First-principles data

Ta2NbWO8 in P2/m by PW91 => volume of the unit cell (Z = 1) 141.7 Å³, volume per atom 11.81 Å³
Sb2Ga2SSe5 in Cm by PET-MAD-S 1.6+D3(BJ) (machine-learned potential) => volume of the unit cell 481.6 Å³, number of formula units Z 2
Hf2Pt2ZnHg in C2/m by DFT-LDA => volume of the unit cell 202.9 Å³, number of formula units Z 2
Ba$_{3}$Ta$_{2}$O$_{7}$ in I4/mmm by r²SCAN => volume of the unit cell 361.0 Å³, number of formula units Z 2